Simulation summary

Mn2MoO6 (P42/mnm) by r²SCAN+U -> energy above hull 41 meV/atom, states at Fermi level 0.18 per eV per atom, unenhanced Sommerfeld coefficient 3.78 mJ/(mol K²), density 5.39 g/cm³
BaCu2V2O8 (I-42d) by DFT (r2SCAN) -> vibrational entropy (50 K) 22 J/(mol K), vibrational entropy (100 K) 77 J/(mol K), vibrational entropy (200 K) 186 J/(mol K), vibrational entropy (298 K) 276 J/(mol K), vibrational entropy (600 K) 468 J/(mol K), vibrational entropy (1000 K) 624 J/(mol K)
Fe4Rh3 (I4/mmm) by DFT (r2SCAN) -> energy above hull 82 meV/atom, cohesive energy 5.14 eV/atom, states at Fermi level 0.55 per eV per atom, unenhanced Sommerfeld coefficient 9.03 mJ/(mol K²), density 9.65 g/cm³
Ag2CrF6 (P-1) by r²SCAN+U -> vibrational entropy (50 K) 42.3 J/(mol K), vibrational entropy (100 K) 102.6 J/(mol K), vibrational entropy (200 K) 201.6 J/(mol K), vibrational entropy (298 K) 275.4 J/(mol K), vibrational entropy (600 K) 420.3 J/(mol K), vibrational entropy (1000 K) 532.8 J/(mol K)
Heusler TiAu2In by DFT-PBEsol -> lowest optical phonon at the zone centre (negative if imaginary) 84.17 cm⁻¹, mean linear thermal expansion coefficient at 300 K 14.76 10⁻⁶/K, mean Grüneisen parameter at 300 K 2.754, heat capacity at constant pressure at 300 K 102.28 J/(mol K), entropy at 298.15 K 188.96 J/(mol K)
Cu5Te6 (C2/m) by DFT (r2SCAN) -> energy above hull 105 meV/atom, cohesive energy 2.99 eV/atom, states at Fermi level 0.53 per eV per atom, unenhanced Sommerfeld coefficient 13.8 mJ/(mol K²), density 7.34 g/cm³, formation energy with spin-orbit coupling 0.019 eV/atom
AgIn2 in which bismuth replaces 5 of 16 indium atoms by DFT (r2SCAN) (remark: it fails the test of stability) -> volume change on forming from the elements -5.71 %, heat of formation 0.0174 eV/atom, energy above competing phases 0.059 eV/atom
Ca4As3 (I-43d) by r²SCAN+rVV10 -> energy above hull 45 meV/atom, cohesive energy 3.92 eV/atom, states at Fermi level 0.76 per eV per atom, unenhanced Sommerfeld coefficient 12.53 mJ/(mol K²), density 3.65 g/cm³